Calculated properties

compound & theory & remark & n-type barrier height [eV] & p-type barrier height [eV] \\
\hline
cubic TaN(100) on tetragonal MgF₂(100) & r²SCAN+rVV10 with HSE06 band edges & this method failed a lab check: a barrier's change between two metals on one substrate & 1.63 & 8.00 \\